DFT results

K$_2$InGaSn$_4$ (Cc), temperature: 900, bands: hse06, carriers: electrons, doping: 19 | AMSET without the carriers' screening of phonons (r2SCAN's bands fitted to HSE06's, with spin-orbit coupling) | fraction of electron scattering due to polar phonons in the pure crystal at 900 K: 75 % | polar optical phonon scattering rate of electrons in the pure crystal at 900 K: 32.1 per ps | electrical conductivity at an electron concentration of 10¹⁹ cm⁻³ and 900 K (AMSET): 113 S/cm | thermoelectric power from AMSET for 10¹⁹ electrons/cm³ at 900 K: -448 μV/K